1. cubic CdSe (space group F-43m): SevenNet-0 (machine-learned potential) volume of the unit cell (8 atoms) 239.7 Å³
2. Nb6Re7 (space group R-3m): HSE06 volume of the unit cell (hexagonal axes, 39 atoms) 645.7 Å³, volume per atom 16.56 Å³